Simulation summary

CsTlRuH6 in F-43m
functional: PBEsol+DMFT
Sommerfeld coefficient: 13.707 mJ/(mol K²)